We ran r2SCAN+rVV10 on orthorhombic TiSi (210) grown on orthorhombic AlGaN$_{2}$ (110) [wurtzite (10-10)], fit 2 (remark: this method failed a lab check: work of separation) and found that its interface separation energy is 2.09 J/m2. We ran r2SCAN+rVV10 on P4/nmm PbBrF(001) on Fm-3m PbTe(100) and found that its interface separation energy is 0.239 J/m2, its shortest interatomic distance across the interface is 3.48 Å and its interfacial dipole energy is -0.255 eV.